[r²SCAN] Ni2AgZn9 (No. 123): (ρλ)_max (worst transport axis) = 9.70 ×10⁻¹⁶ Ω m²
[r²SCAN] CoRhTe6 (No. 148): unscreened plasma frequency = 3.31 eV, Fermi-surface rms average of vF = 5.14 ×10⁵ m/s, interconnect figure of merit ρλ = 24.8 ×10⁻¹⁶ Ω m², minimum plasma frequency = 2.98 eV, maximum plasma frequency = 3.88 eV, resistivity–mean free path product along the best axis = 19.1 ×10⁻¹⁶ Ω m²
[PBEsol] MgCd2STe2 (No. 156): compression modulus = 43 GPa
[PBEsol] MnCoNi6 (No. 25), uniaxial strain ∥ [001]: -0.75%: density of electronic states g(E) within roughly 0.2 eV on either side of the Fermi level = 1.210 states/eV per atom, spin polarization near EF = -53.97 %, max. atomic spin moment ms = 3.005 μ_B, ΔE vs. the undeformed cell = 0.538 meV per atom, σ (uniaxial, tension positive) = -1.965 GPa
[revTPSS] alpha-elemental chromium: Cr spin moment = 1.15 μ_B [observed: ordered moment 0.59 μB (bcc, for Cr, antiferromagnetic, bulk)]
[r²SCAN] Ca4ReN5 (I4): rhenium 5d occupation number per atom = 4.3, mean energy of the filled rhenium 5d states measured from the valence band edge = -4.28 eV, nitrogen 2p occupation number per atom = 4.5, mean energy of the filled nitrogen 2p states measured from the valence band edge = -1.93 eV
[r²SCAN] Fe3RhPt4 (No. 51): (ρλ)_max (worst transport axis) = 18.9 ×10⁻¹⁶ Ω m², transport spin polarization = 50 %
[r2SCAN+rVV10] cubic PbS(100) deposited on rhombohedral TlBiS2(10-14): work of separation = 0.717 J m-2, shortest interfacial contact distance = 2.89 Å, interface dipole potential = -0.00483 eV